First-principles data

orthorhombic Rb2Ag2HfSe4 [C222] was studied in TPSSh, where its average volume per atom equals 31 A^3/atom.
Within LDA, a substitutional P impurity at the Te site (next to 5 Pb and 1 Sn) in monoclinic Pb3Sn2HgTe6 [Pm] (substituted fraction x = 1/12) (remark: doubtful: it includes the strain energy of another functional's geometry) is found to have a ΔE_sub of 1.1 eV.
Within r2SCAN + SOC, hexagonal ordered LiBaSb0.5P0.5 [P-6m2] is found to have a spin-orbit split-off energy of 0.42 eV, a valence-band spin-splitting energy of 0.00 meV and a conduction band spin-splitting energy of 0.00 meV.
rhombohedral BaCd2(AsO4)2 [R-3] was studied in r2SCAN, where its Vzz at the As nucleus equals -7.41 ×10²¹ V/m², its asymmetry parameter of the electric field gradient at As equals 0.00, its magnitude of the As quadrupole coupling constant equals 55.7 MHz and its highest NQR transition frequency for As equals 27.9 MHz.
orthorhombic Zr6ON2 [Pnnm] was studied in r2SCAN, where its real permittivity ε′ at 633 nm equals 2.3 and its Im(ε) at 633 nm equals 16.
Within r2SCAN, tetragonal TiVN2 [P4/mmm] is found to have a net spin moment of 0.0 μB/atom.
triclinic Ag16Cu8IrP7Se32 [P1] was studied in r2SCAN, where its modulus of rigidity (G) equals 13 GPa and its Young's modulus (Y) equals 36 GPa.
TiS [P-6m2] (at 600 K) was studied in r2SCAN (remark: metallic, and in good metals electrons carry most of the heat; the lattice part leaves out scattering by electrons, so may be too high), where its a-axis phonon thermal conductivity κph equals 25 W/(m·K), its lattice contribution to the b-axis thermal conductivity equals 25 W/(m·K) and its lattice thermal conductivity along [001] equals 42 W/(m·K).